r²SCAN predicts that Zr2RuRh (space group P4/mmm) has a formation energy from the elements of -0.8 eV/atom.
r²SCAN predicts that Cr2FeGeN (space group Pmm2) has a formation energy from the elements of -0.2 eV/atom.